| crystal | symmetry | functional | result |
|---|---|---|---|
| Y₇Ru₂Te₂ | Imm2, orthorhombic | r2SCAN meta-GGA | magnetisation μ0M 0.066 T; spin polarization at EF -17 % |
| La₅InGa₂ | I4/mcm, tetragonal | r2SCAN meta-GGA | magnetisation μ0M 0.051 T; spin polarization at EF -19 % |
| Cu₃Mn(PO₄)₄ | Pm, monoclinic | r²SCAN+U | magnetisation μ0M 0.16 T |
| Ti₂TaVC₄ | P2/m, monoclinic | r2SCAN meta-GGA | magnetisation μ0M 0.053 T; spin polarization at EF 7 % |
| ordered Ba₀.₁₂₅Sr₀.₈₇₅FeO₃ | Pm3̄m, cubic | r²SCAN+U | magnetisation μ0M 0.81 T; spin polarization at EF 93 % |
| RbK2GdCr2O8 | C2 | r²SCAN+U | magnetisation μ0M 0.45 T |
| AmO2(H2AsO4)2·H2O | C2/c | r²SCAN+rVV10 | magnetisation μ0M 0.17 T |
| SrMnCr2O8 | P-3m1 | r²SCAN+U | magnetisation μ0M 0.33 T |
| Ag₂CuMnF₈ | I4̄m2, tetragonal | r²SCAN+U | magnetisation μ0M 0.29 T; spin polarization at EF 98 % |
| CaNiF4 | I4/mcm | r²SCAN+U | magnetisation μ0M 0.31 T |
| La₃Gd₅O₁₂ | I2₁2₁2₁, orthorhombic | r2SCAN meta-GGA | magnetisation μ0M 0.24 T |
| FePdAgAu | P4mm, tetragonal | r2SCAN meta-GGA | magnetisation μ0M 0.65 T; spin polarization at EF -56 % |